DFT results

formula & space group & theory & result \\
\hline
Au$_{2}$ScRbSb$_{2}$ & P$\bar{3}$m1, trigonal & r2SCAN+rVV10 & hull distance 0.0 meV/atom; E$_{coh}$ 3.70 eV per atom; electronic density of states at the Fermi level N(E$_{F}$) 0.25 per eV per atom; unenhanced Sommerfeld coefficient γ 3.48 mJ/(mol K²); crystal density 7.78 g/cm^3; E$_{form}$ (SOC) -0.670 eV per atom \\
HfScBa$_{2}$S$_{6}$ & Fm$\bar{3}$m, cubic & r2SCAN+rVV10 & hull distance 87 meV/atom; E$_{coh}$ 5.46 eV per atom; electronic density of states at the Fermi level N(E$_{F}$) 0.39 per eV per atom; unenhanced Sommerfeld coefficient γ 9.3 mJ/(mol K²); crystal density 4.64 g/cm^3; E$_{form}$ (SOC) -2.074 eV per atom \\
Hf4CoNiAs2 & Pm & r²SCAN & hull distance 8 meV/atom; E$_{coh}$ 5.88 eV per atom; electronic density of states at the Fermi level N(E$_{F}$) 0.45 per eV per atom; unenhanced Sommerfeld coefficient γ 8.48 mJ/(mol K²); crystal density 11.93 g/cm^3; E$_{form}$ (SOC) -0.815 eV per atom \\
V$_{2}$TiC & Cmcm, orthorhombic & r²SCAN & hull distance 85 meV/atom; E$_{coh}$ 5.85 eV per atom; electronic density of states at the Fermi level N(E$_{F}$) 0.69 per eV per atom; unenhanced Sommerfeld coefficient γ 6.48 mJ/(mol K²); crystal density 5.87 g/cm^3 \\
RuVTi & P3m1, trigonal & r²SCAN & hull distance 64 meV/atom; E$_{coh}$ 5.71 eV per atom; electronic density of states at the Fermi level N(E$_{F}$) 0.74 per eV per atom; unenhanced Sommerfeld coefficient γ 5.25 mJ/(mol K²); crystal density 7.78 g/cm^3 \\
Chevrel-phase Mo$_{6}$DySe$_{8}$ & - & r²SCAN & hull distance 14 meV/atom; electronic density of states at the Fermi level N(E$_{F}$) 0.51 per eV per atom; unenhanced Sommerfeld coefficient γ 17.8 mJ/(mol K²); crystal density 7.38 g/cm^3 \\
ZnPtCo$_{2}$Sc$_{4}$ & R$\bar{3}$m, rhombohedral & r²SCAN & hull distance 21 meV/atom; E$_{coh}$ 4.68 eV per atom; electronic density of states at the Fermi level N(E$_{F}$) 0.49 per eV per atom; unenhanced Sommerfeld coefficient γ 9.28 mJ/(mol K²); crystal density 6.85 g/cm^3; E$_{form}$ (SOC) -0.593 eV per atom \\
Rh$_{3}$Fe$_{9}$B$_{4}$ & Pm, monoclinic & r²SCAN & hull distance 62 meV/atom; E$_{coh}$ 5.39 eV per atom; electronic density of states at the Fermi level N(E$_{F}$) 0.50 per eV per atom; unenhanced Sommerfeld coefficient γ 18.7 mJ/(mol K²); crystal density 8.44 g/cm^3 \\
In$_{3}$Au$_{2}$PtY$_{2}$Gd & Amm2, orthorhombic & r²SCAN & hull distance 0.0 meV/atom; E$_{coh}$ 4.50 eV per atom; electronic density of states at the Fermi level N(E$_{F}$) 0.41 per eV per atom; unenhanced Sommerfeld coefficient γ 8.73 mJ/(mol K²); crystal density 10.38 g/cm^3; E$_{form}$ (SOC) -0.964 eV per atom \\
BiCuHf$_{3}$ & C2/m, monoclinic & r²SCAN & hull distance 92 meV/atom; E$_{coh}$ 5.18 eV per atom; electronic density of states at the Fermi level N(E$_{F}$) 0.75 per eV per atom; unenhanced Sommerfeld coefficient γ 8.85 mJ/(mol K²); crystal density 12.73 g/cm^3; E$_{form}$ (SOC) -0.115 eV per atom \\
In$_{2}$Pd$_{2}$Mg & P$\bar{3}$m1, trigonal & r²SCAN & hull distance 0.0 meV/atom; E$_{coh}$ 3.56 eV per atom; electronic density of states at the Fermi level N(E$_{F}$) 0.32 per eV per atom; unenhanced Sommerfeld coefficient γ 3.85 mJ/(mol K²); crystal density 8.03 g/cm^3 \\
CaFeCoP2 & I-4m2 & r²SCAN & hull distance 13 meV/atom; E$_{coh}$ 4.44 eV per atom; electronic density of states at the Fermi level N(E$_{F}$) 0.41 per eV per atom; unenhanced Sommerfeld coefficient γ 4.80 mJ/(mol K²); crystal density 4.86 g/cm^3 \\